Simulation summary

* Hf3Pt2Si3 (Cmcm): r2SCAN meta-GGA interband ε2 (0.5 eV) 27, interband ε2 (0.75 eV) 26, interband ε2 (1 eV) 26, interband ε2 (1.25 eV) 25, interband ε2 (1.5 eV) 22, interband ε2 (2 eV) 19
* Cu5AgAu4 (P4/mmm): r2SCAN meta-GGA interband ε2 (0.5 eV) 26, interband ε2 (0.75 eV) 11, interband ε2 (1 eV) 4.3, interband ε2 (1.25 eV) 2.4, interband ε2 (1.5 eV) 1.6, interband ε2 (2 eV) 6.2
* Ti5Si (R32): r2SCAN meta-GGA interband ε2 (3 eV) 16, interband ε2 (5 eV) 9.5
* La3In (P63/mmc): r2SCAN meta-GGA interband ε2 (3 eV) 12, interband ε2 (5 eV) 5.0
* Sc4InSnN (Cmcm): r2SCAN meta-GGA interband ε2 (3 eV) 13, interband ε2 (5 eV) 9.6
* Sr8Ag (I4/mmm): r2SCAN meta-GGA interband ε2 (3 eV) 2.6, interband ε2 (5 eV) 1.8
* Sc2ZrZn3 (P4/mmm): r2SCAN meta-GGA interband ε2 (3 eV) 15, interband ε2 (5 eV) 5.8
* Zr5MoN6 (C2/m): r2SCAN meta-GGA interband ε2 (0.5 eV) 6.4, interband ε2 (0.75 eV) 9.4, interband ε2 (1 eV) 36, interband ε2 (1.25 eV) 56, interband ε2 (1.5 eV) 42, interband ε2 (2 eV) 16
* Mg2IrPt (P4/mmm): r2SCAN meta-GGA interband ε2 (0.5 eV) 57, interband ε2 (0.75 eV) 33, interband ε2 (1 eV) 23, interband ε2 (1.25 eV) 22, interband ε2 (1.5 eV) 21, interband ε2 (2 eV) 19
* Sc5Pt4Cu (P4/mmm): r2SCAN meta-GGA interband ε2 (0.5 eV) 93, interband ε2 (0.75 eV) 36, interband ε2 (1 eV) 17, interband ε2 (1.25 eV) 13, interband ε2 (1.5 eV) 7.8, interband ε2 (2 eV) 5.7
* ScRuPtGa (F-43m): r2SCAN meta-GGA interband ε2 (0.5 eV) 44, interband ε2 (0.75 eV) 44, interband ε2 (1 eV) 40, interband ε2 (1.25 eV) 32, interband ε2 (1.5 eV) 27, interband ε2 (2 eV) 16
* La2Th (I4/mmm): r2SCAN meta-GGA interband ε2 (0.5 eV) 106, interband ε2 (0.75 eV) 78, interband ε2 (1 eV) 72, interband ε2 (1.25 eV) 53, interband ε2 (1.5 eV) 43, interband ε2 (2 eV) 26
* Mn3Co (Immm): r2SCAN meta-GGA interband ε2 (0.5 eV) 41, interband ε2 (0.75 eV) 27, interband ε2 (1 eV) 24, interband ε2 (1.25 eV) 26, interband ε2 (1.5 eV) 24, interband ε2 (2 eV) 24
* TiAl12 (Im-3): r2SCAN meta-GGA interband ε2 (0.5 eV) 132, interband ε2 (0.75 eV) 105, interband ε2 (1 eV) 92, interband ε2 (1.25 eV) 80, interband ε2 (1.5 eV) 65, interband ε2 (2 eV) 39
* Mg2ZrPt9 (P4/mmm): r2SCAN meta-GGA interband ε2 (3 eV) 14, interband ε2 (5 eV) 7.8
* Ag2Ga4Al3 (C2/m): r2SCAN meta-GGA interband ε2 (0.5 eV) 131, interband ε2 (0.75 eV) 83, interband ε2 (1 eV) 65, interband ε2 (1.25 eV) 52, interband ε2 (1.5 eV) 42, interband ε2 (2 eV) 30